First-principles data

zinc chromate(VI) (ZnCrO4) (space group Cmcm, orthorhombic) was studied in r2SCAN shifted to the HSE06 gap, where its refractive index in the long-wavelength limit equals 2.23, its high-frequency relative permittivity equals 4.99, its refractive index at a wavelength of 589 nm equals 2.35, its long-wavelength birefringence equals 0.034, its Δn at 589 nm equals 0.062 and its Abbe coefficient equals 14.
Within r2SCAN+rVV10, Bi4InSe7 (space group P-3m1) is found to have an unscreened Drude plasma energy of 1.57 eV, an unscreened plasma energy (minimum over polarisation directions) of 0.64 eV, a first (lowest) plasmon energy of 16.33 eV, an onset of interband transitions of 0.36 eV, a solar absorptance αs (opaque) of 53 % and a visible light transmittance of a 10 nm film of 22 %.
Cd4S6SeZn3 (space group R3m, rhombohedral) ((0001)-plane biaxial strain: +1%, cell clamped out of plane) was studied in DFT (PBEsol) (remark: without LO-TO splitting), where its highest-frequency Γ mode without LO–TO splitting equals 323 1/cm.
MgAg8Cd3In4 (space group Pm-3m) was studied in r2SCAN meta-GGA, where its bulk modulus K equals 80 GPa.